Task: estimate the MS0 result for BaPbMo2O6 (Fm-3m, #225).
Answer: unit-cell volume (Z = 4) 520.6 Å³ and volume per atom 13.02 Å³

Task: estimate the DFT-r2SCAN result for K2HSI (P2_1/m, #11).
Answer: cell volume V 316.5 Å³ and number of formula units Z 2

Task: estimate the DFT-r2SCAN result for CuCd2GaTe4 (I-42m, #121).
Answer: volume of the conventional unit cell (16 atoms) 497.8 Å³

Q: What does DFT-r2SCAN give for Sn3C (P6_3mc, #186)?
A: The unit cell volume (8 atoms) is 192.0 Å³.

Task: estimate the CHGNet 0.3.0 (machine-learned potential) result for tin monosulfide (SnS) (P6_3mc, #186).
Answer: unit-cell volume 122.1 Å³ and number of atoms in the cell 4

Task: estimate the DFT-r2SCAN result for BiCu2BS4 (I-42m, #121).
Answer: unit cell volume 289.6 Å³ and number of formula units Z 2

Q: What does PBE+D3 give for Ga4AlP5 (Imm2, #44)?
A: The volume of the unit cell (20 atoms) is 417.3 Å³.

Q: What does MACE-MPA-0 (machine-learned potential) give for hafnium germanate (HfGeO4) (P-4m2, #115)?
A: The cell volume is 64.70 Å³ and the number of atoms in the cell is 6.

Task: estimate the SevenNet-0 (machine-learned potential) result for ThPd (Pnma, #62).
Answer: conventional cell volume (8 atoms) 197.2 Å³ and volume per atom 24.65 Å³

Task: estimate the DFT-PBEsol result for Sr8Sn6SiGe (Fmm2, #42).
Answer: unit cell volume 2057 Å³ and number of formula units Z 4

Q: What does rev-vdW-DF2 give for cobalt(II) sulfide (CoS) (F-43m, #216)?
A: The unit-cell volume (8 atoms) is 120.4 Å³.

Task: estimate the MS2 result for Na2MgZnAs2 (P-4m2, #115).
Answer: unit-cell volume (6 atoms) 125.5 Å³

Task: estimate the DFT (LDA) result for Al2Si2SO5 (Cm).
Answer: unit-cell volume (Z = 2) 231.1 Å³

Q: What does DFT-PBE give for Dy2MgGe2 (P4/mbm, #127)?
A: The unit-cell volume (Z = 2) is 224.5 Å³.

Task: estimate the DFT-PBEsol result for wurtzite magnesium sulfide.
Answer: volume of the unit cell (Z = 2) 90.20 Å³

Task: estimate the DFT-PBEsol result for BaHfSe3 (R-3c, #167).
Answer: unit-cell volume (hexagonal axes, Z = 6) 817.2 Å³ and volume per atom 27.24 Å³

Q: What does DFT (LDA) give for GeSn5C2 (P3m1)?
A: The cell volume is 171.4 Å³ and the number of formula units Z is 1.

Task: estimate the TPSS result for Au3Pb (Fm-3m, #225).
Answer: conventional cell volume 321.6 Å³ and number of atoms in the cell 16

Task: estimate the DFT-PBEsol result for Cd2Hg2ZnS5 (Cm, #8).
Answer: cell volume 474.3 Å³, number of formula units Z 2 and volume per atom 23.72 Å³

Q: What does SG4 give for AgIn3P2Se2 (P-4m2, #115)?
A: The volume of the unit cell (Z = 1) is 210.1 Å³.

Task: estimate the MACE-MPA-0 (machine-learned potential) result for DyLaRu6B4 (P6/mmm, #191).
Answer: cell volume (Z = 1) 163.8 Å³ and volume per atom 13.65 Å³

Task: estimate the DFT-r2SCAN result for GaAlAsSb (Cm, #8).
Answer: volume of the unit cell 167.6 Å³, number of atoms in the cell 8 and volume per atom 20.95 Å³

Task: estimate the HSE12s result for GaAlAs2 (Pmc2_1, #26).
Answer: volume of the unit cell (8 atoms) 181.7 Å³ and volume per atom 22.71 Å³

Task: estimate the N12 result for NiAs-type titanium monosulfide.
Answer: unit cell volume 55.75 Å³ and number of formula units Z 2